Calculated properties

| Crystal | Space group | Theory | Rms displacement along one axis at 0 K (Rb) [Å] | Rms displacement along one axis at 0 K (Cr) [Å] | Rms displacement along one axis at 0 K (O) [Å] |
|---|---|---|---|---|---|
| Cr3O8Rb | C2/m | r2SCAN+U | 0.055 | 0.040 | 0.065 |